DFT results

Task: estimate the r2SCAN result for La₄In₂O [No. 139].
Answer: unscreened Drude plasma frequency ħω_p 1.59 eV, smallest principal value of unscreened ħω_p 1.50 eV, energy of the lowest-lying plasmon 10.87 eV, plasmonic quality factor −ε1/ε2 at 633 nm 0.05, percentage of solar radiation absorbed by an opaque slab 48 % and daylight transmittance of a 10 nm film 34 %

Task: estimate the r2SCAN result for NaAcO2 [I41/amd].
Answer: electric field gradient Vzz at Na 1.96 ×10²¹ V/m², Na-site field-gradient asymmetry parameter 0.00, absolute value of the nuclear quadrupole coupling constant of sodium 4.94 MHz, position of the highest-frequency peak in the sodium NQR spectrum 2.47 MHz, electric field gradient Vzz at Ac 3.58 ×10²¹ V/m² and Ac-site field-gradient asymmetry parameter 0.00

Task: estimate the LDA result for the BiTeS(110) surface [No. 12] (8.2 Å thick) (remark: doubtful: it includes the strain energy of another functional's geometry).
Answer: specific surface energy 0.3 J/m2

Q: What does r2SCAN give for corundum-type Mg4Ta2O9 [P-3c1]?
A: The coefficient of thermal expansion (CTE) in the a direction at 300 K is 7.9 10⁻⁶/K, the axial thermal expansivity (1/b)(db/dT) at 300 K is 7.9 10⁻⁶/K and the αc(300 K) is 9.0 10⁻⁶/K.

Q: What does PBEsol give for EuCu₂Sn₂ [No. 12] (in the CaCu₂Sn₂ lattice)?
A: The magnetization M is 1.4 Bohr magnetons per atom.

Task: estimate the r2SCAN result for Au2Zn2Sn [P4/mbm].
Answer: unscreened Drude plasma frequency ħω_p 7.30 eV, smallest principal value of unscreened ħω_p 7.17 eV, energy of the lowest-lying plasmon 12.26 eV, plasmonic quality factor −ε1/ε2 at 633 nm 1.6, percentage of solar radiation absorbed by an opaque slab 18 % and daylight transmittance of a 10 nm film 17 %

Q: What does r²SCAN+U give for K₄MnF₆ [No. 167]?
A: The hole effective mass mh* in the (001) plane is 39 m_e and the mh* (∥ c) is 27 m_e.

Task: estimate the r2SCAN result for CdZr4(PO4)6 [R-3].
Answer: energy above the hull (EAH) 0.0 meV/atom, atomisation energy per atom 6.09 eV/atom and crystal density 3.42 g/cm^3

Q: What does r2SCAN give for Mg₅ZnSn [No. 123]?
A: The ħω_p is 4.92 eV, the square root of the mean-square Fermi velocity is 8.18 ×10⁵ m/s, the ρλ is 17.4 ×10⁻¹⁶ Ω m², the ωp,min is 4.44 eV, the ωp,max is 5.14 eV and the ρλ product along the best axis is 16.1 ×10⁻¹⁶ Ω m².

Task: estimate the r2SCAN result for VGaF₃ [No. 221].
Answer: effective mass of electrons 0.50 m_e

Task: estimate the r2SCAN result for the VMnFeSi(110) surface [No. 216] (outermost layer VMnFeSi, subsurface VMnFeSi).
Answer: isotropic part of the surface stress tensor (positive for tension) 3.5 N/m

Task: estimate the r2SCAN result for Sr2Mg5Ag5 [Pmmm].
Answer: minimum magnesium–silver bond distance d_min 2.85 Å, distance between nearest silver atoms 2.86 Å and minimum strontium–silver bond distance d_min 3.37 Å